Calculated properties

| compound | symmetry | system | functional | result |
|---|---|---|---|---|
| TaPd₂(011) surface | Immm | top layer Pd, then Ta | r2SCAN | surface relaxation Δz of the outer Pd atoms (relative to the slab center, outward positive) -0.03 Å |
| Ba₃MnSn₂O₉(0001) surface | P-3m1 | top layer a half layer of Mn, then BaO₃ | r2SCAN+U | surface relaxation Δz of the outer Mn atoms (relative to the slab center, outward positive) -0.48 Å |
| KAu(SO₄)₂(110) surface | C2/c | top layer K, then 2 O | r2SCAN | surface relaxation Δz of the outer K atoms (relative to the slab center, outward positive) -0.24 Å |
| CrN(011) surface | Immm | top layer a half layer of N, then Cr | r2SCAN | surface relaxation Δz of the outer N atoms (relative to the slab center, outward positive) -0.23 Å |
| B1 LaSe(110) surface | - | top layer a half layer of LaSe, then LaSe | r2SCAN+rVV10 | surface relaxation Δz of the outer La atoms (relative to the slab center, outward positive) -0.33 Å; surface relaxation Δz of the outer Se atoms (relative to the slab center, outward positive) 0.10 Å |
| Ba₆BiSe₄(130) surface | Cmcm | top layer a half layer of BaBi, then Ba | r2SCAN+rVV10 | surface relaxation Δz of the outer Bi atoms (relative to the slab center, outward positive) -0.32 Å; surface relaxation Δz of the outer Ba atoms (relative to the slab center, outward positive) -0.17 Å |
| K₆ZnBi₅(001) surface | Pmmn | top layer K, then 2 Bi and 2 K | r2SCAN+rVV10 | surface relaxation Δz of the outer K atoms (relative to the slab center, outward positive) -0.37 Å |
| BiPtTe(210) surface | P2₁3 | top layer a half layer of Pt, then BiTe | r2SCAN+rVV10 | surface relaxation Δz of the outer Pt atoms (relative to the slab center, outward positive) -1.20 Å |
| Sb2SeS2 | R-3m | (10-14) surface, ending in Sb over S | r2SCAN+rVV10 | surface relaxation Δz of the outer Sb atoms (relative to the slab center, outward positive) -0.60 Å |
| LaIr₃Ge₂(10-10) surface | P6/mmm | top layer a half layer of LaIr, then Ge | r2SCAN | surface relaxation Δz of the outer La atoms (relative to the slab center, outward positive) -0.37 Å; surface relaxation Δz of the outer Ir atoms (relative to the slab center, outward positive) -0.30 Å |
| Hf₇ZrO₁₆(11-3) surface | P-1 | top layer 4 O, then 4 O and 4 O | r2SCAN | surface relaxation Δz of the outer O atoms (relative to the slab center, outward positive) 0.00 Å |
| Sc6Se2S | P21/c | (10-4) surface, ending in Se over Sc | r2SCAN | surface relaxation Δz of the outer Se atoms (relative to the slab center, outward positive) 0.06 Å |
| Sc₂AsSe(10-10) surface | P6₃/mmc | top layer Se (out of Sc₂Se), then 2 Sc (out of Sc₂Se) and 2 As | r2SCAN | surface relaxation Δz of the outer Se atoms (relative to the slab center, outward positive) -0.15 Å |
| IrAl₃(0001) surface | P6₃/mmc | top layer Al, then IrAl | r2SCAN | surface relaxation Δz of the outer Al atoms (relative to the slab center, outward positive) -0.08 Å |
| ThCr2Si2-type SrCo₂Si₂(103) surface | - | top layer Co, then Si | r2SCAN | surface relaxation Δz of the outer Co atoms (relative to the slab center, outward positive) -0.39 Å |
| CdSiAs₂(100) surface | P-4m2 | top layer a half layer of SiAs, then CdAs | r2SCAN | surface relaxation Δz of the outer Si atoms (relative to the slab center, outward positive) -0.61 Å; surface relaxation Δz of the outer As atoms (relative to the slab center, outward positive) 0.40 Å |
| C₁₄H₁₄MnN₂O₅S₂(001) surface | C2/c | top layer H (out of CHS), then a half layer of H, CS (out of CHS), H, C, 2 C, O, CH, C, HO, C, N, H, H, MnO, H, H, N, C, HO, C, CH, O, 2 C, C, H and CHS | r2SCAN+rVV10 | surface relaxation Δz of the outer H atoms (relative to the slab center, outward positive) 0.01 Å |
| YPt₂Si₂(112) surface | P4/nmm | top layer PtSi, then Y₂Pt₂Si₂ | r2SCAN | surface relaxation Δz of the outer Si atoms (relative to the slab center, outward positive) -0.14 Å; surface relaxation Δz of the outer Pt atoms (relative to the slab center, outward positive) -0.29 Å |
| BiCuSF₂(100) surface | Cmcm | top layer BiCuSF₂, then BiCuSF₂ | r2SCAN | surface relaxation Δz of the outer Cu atoms (relative to the slab center, outward positive) -0.18 Å; surface relaxation Δz of the outer S atoms (relative to the slab center, outward positive) 0.15 Å; surface relaxation Δz of the outer Bi atoms (relative to the slab center, outward positive) -0.27 Å; surface relaxation Δz of the outer F atoms (relative to the slab center, outward positive) -0.09 Å |
| BaCoF₅(001) surface | P2₁2₁2₁ | top layer 2 F, then BaF | r2SCAN+U | surface relaxation Δz of the outer F atoms (relative to the slab center, outward positive) -0.04 Å |
| Bi₂O₂Se(103) surface | I4/mmm | top layer O, then Bi | r2SCAN | surface relaxation Δz of the outer O atoms (relative to the slab center, outward positive) -0.05 Å |
| stannite Cu₂CdGeSe₄(101) surface | I-42m | top layer a half layer of Cd, then Se | r2SCAN | surface relaxation Δz of the outer Cd atoms (relative to the slab center, outward positive) -1.30 Å |
| Ba4Sr8Ca | R-3m | (0001) surface, ending in half a plane of Ca over Sr | r2SCAN | surface relaxation Δz of the outer Ca atoms (relative to the slab center, outward positive) -0.55 Å |
| Sn₂OF₂(100) surface | C2/m | top layer Sn, then 2 F | r2SCAN+rVV10 | surface relaxation Δz of the outer Sn atoms (relative to the slab center, outward positive) -0.21 Å |
| MnSn(BO₃)₂(01-12) surface | R-3 | top layer a half layer of B₂O₂, then 2 O | r2SCAN+U | surface relaxation Δz of the outer O atoms (relative to the slab center, outward positive) -0.17 Å; surface relaxation Δz of the outer B atoms (relative to the slab center, outward positive) -0.58 Å |
| BaCu2Sb2 | I4/mmm | (001) surface, ending in half a plane of Ba over Sb | r2SCAN | surface relaxation Δz of the outer Ba atoms (relative to the slab center, outward positive) -0.43 Å |
| Zr₆O₂N(010) surface | Pnnm | top layer Zr, then 2 Zr | r2SCAN | surface relaxation Δz of the outer Zr atoms (relative to the slab center, outward positive) -0.18 Å |
| Mg₃Pd₄In(101) surface | I4/mmm | top layer a half layer of Mg, then Pd, Mg, Pd and In | r2SCAN | surface relaxation Δz of the outer Mg atoms (relative to the slab center, outward positive) -0.19 Å |
| 6H-SrIrO₃(010) surface | - | top layer a half layer of SrIrO, then 2 O | r2SCAN | surface relaxation Δz of the outer O atoms (relative to the slab center, outward positive) 0.02 Å; surface relaxation Δz of the outer Ir atoms (relative to the slab center, outward positive) -0.64 Å; surface relaxation Δz of the outer Sr atoms (relative to the slab center, outward positive) -0.20 Å |
| Bi₂Te₂O₇(001) surface | C2/m | top layer a half layer of O, then Te | r2SCAN | surface relaxation Δz of the outer O atoms (relative to the slab center, outward positive) -0.75 Å |
| ScGeO(101) surface | P4/nmm | top layer GeO, then Sc | r2SCAN | surface relaxation Δz of the outer Ge atoms (relative to the slab center, outward positive) -0.02 Å; surface relaxation Δz of the outer O atoms (relative to the slab center, outward positive) -0.02 Å |
| ZnBe₃O₄(102) surface | I-42m | top layer O, then ZnBe₃O₂ | r2SCAN | surface relaxation Δz of the outer O atoms (relative to the slab center, outward positive) -0.06 Å |